First-principles data

Cu7In (space group Fm-3m); mBEEF; unit-cell volume (Z = 4) 403.3 Å³; volume per atom 12.60 Å³
ZrNi5B2 (space group Immm); PBEsol; cell volume V (16 atoms) 165.2 Å³
Pd2MgAl intermetallic (space group P4/mmm); PBEsol; volume of the conventional unit cell 58.69 Å³; number of formula units Z 1
Mn8BC3 (space group P422); HSE06; volume of the conventional unit cell 98.28 Å³; number of atoms in the cell 12